* CrB-type NbB, +4.5% shear strain between [001] and [010]: PBEsol+DMFT linear specific heat coefficient γ 1.276 mJ/(mol K²); vs expt.: unstrained NbB (Cmcm): Sommerfeld coefficient 1.55 mJ/(mol K²)
* MgTaRh₂ (P4/mmm, tetragonal): PBEsol+DMFT linear specific heat coefficient γ 8.072 mJ/(mol K²)
* CoPtAl₆ (Cm, monoclinic): PBEsol+DMFT linear specific heat coefficient γ 17.376 mJ/(mol K²)
* NbAg4 (I4/m): PBEsol+DMFT linear specific heat coefficient γ 20.180 mJ/(mol K²)
* Ti2MoMn3 (P4/mmm), (110) surface, 6.2 Å film: PBEsol+DMFT linear specific heat coefficient γ 46.416 mJ/(mol K²)
* Co5Pt4 (I4/mmm): PBEsol+DMFT linear specific heat coefficient γ 188.46 mJ/(mol K²)
* Nb2MoZn (P4/mmm), -1.5% uniaxial strain along [110]: PBEsol+DMFT linear specific heat coefficient γ 4.760 mJ/(mol K²)
* CoB (P6̄m2, hexagonal): PBEsol+DMFT linear specific heat coefficient γ 3.002 mJ/(mol K²); vs expt.: CoB (Pnma): Sommerfeld coefficient 0.66 mJ/(mol K²)
* RuAl₃ (P6₃/mmc, hexagonal), -2% biaxial strain in the (11-20) plane: PBEsol+DMFT linear specific heat coefficient γ 2.592 mJ/(mol K²)
* Pd₃Ag₂AuO₆ (P2/m, monoclinic): PBEsol+DMFT linear specific heat coefficient γ 18.82 mJ/(mol K²)
* PdNi₅Te₆Se₂ (R3m, rhombohedral): PBEsol+DMFT linear specific heat coefficient γ 30.23 mJ/(mol K²)
* V₂MoSe₆ (C2/m, monoclinic): PBEsol+DMFT linear specific heat coefficient γ 9.045 mJ/(mol K²)
* TaNbGa₂ (Pm, monoclinic): PBEsol+DMFT linear specific heat coefficient γ 2.164 mJ/(mol K²)
* Sc₃Rh₂ (P3̄m1, trigonal), (0001) slab, 5.5 Å film: PBEsol+DMFT linear specific heat coefficient γ 9.160 mJ/(mol K²)
* TiMnSb (P4/nmm, tetragonal), +1.12% shear strain between [001] and [100]: PBEsol+DMFT linear specific heat coefficient γ 5.286 mJ/(mol K²)
* VNbFe₄ (F4̄3m, cubic): PBEsol+DMFT linear specific heat coefficient γ 56.712 mJ/(mol K²)